Computed values

* Rh4O3 (P42/nmc): r2SCAN meta-GGA magnetic moment 0.00 μB per formula unit
* C3 Cd1 N6 Zn2 (F222): r2SCAN+rVV10 total magnetic moment 0.00 μB/formula unit